SevenNet-l3i5 (machine-learned potential) run on AgCuSn3 (P3m1) finished: cell volume V (Z = 1) = 117.2 Å³
r²SCAN run on LuAlB2O6 (R-3) finished: cell volume V (hexagonal axes) = 285.1 Å³, number of formula units Z = 3, volume per atom = 9.504 Å³
vdW-DF run on La4Y4Sc (I4/mmm) finished: cell volume V = 630.6 Å³, number of atoms in the cell = 18
r2SCAN+rVV10 run on CrIr2O6 (Pnnm) finished: cell volume V (Z = 2) = 184.5 Å³
HSE run on D019 Mn3Ga (P63/mmc) finished: cell volume V (8 atoms) = 132.7 Å³, volume per atom = 16.59 Å³
GGA-PBEsol run on Zr3NiN (Cmcm) finished: cell volume V = 314.2 Å³, number of formula units Z = 4
GGA-PBEsol run on BaGe4O9 (P321) finished: cell volume V (42 atoms) = 556.2 Å³
r2SCAN+rVV10 run on BaY3Te4 (R-3m) finished: cell volume V (hexagonal axes, 24 atoms) = 763.2 Å³, volume per atom = 31.80 Å³